DFT results

MgCu2SiTe4 (space group I-42m, tetragonal) / r2SCAN+rVV10 / energy above the ground-state hull 25 meV/atom / E$_{coh}$ 3.43 eV/atom / crystal density 5.23 g/cm3 / formation energy E$_f$ calculated with spin–orbit coupling (SOC) -0.307 eV/atom